{"formula": "AlN", "case": "yttrium–boron complex (Y_Al–B_Al)", "xc": "HSE06", "transition level above valence band (+1/0) [eV]": 0.89, "transition level below conduction band (+1/0) [eV]": 4.71, "transition level above valence band (0/-1) [eV]": 5.50, "transition level below conduction band (0/-1) [eV]": 0.10}